Computed values

Compound, Symmetry, Case, Theory, Remark, Result
Cu3MnSe2S2, C2, -, r2SCAN, without LO-TO splitting, highest-frequency Γ mode without LO–TO splitting 343 cm⁻¹
Ca2 Ni1 O4, Fd-3m, on the lattice of Sr2NiO4, r2SCAN, -, calculated band gap E_g 0.00 eV